DFT results

Q: What does r²SCAN give for Tl<sub>2</sub>ScF<sub>5</sub> (C2/c, no. 15)?
A: The mean Bader basin volume (Tl) is 28.9 Å³, the mean Bader basin volume (Sc) is 8.2 Å³ and the mean Bader basin volume (F) is 15.4 Å³.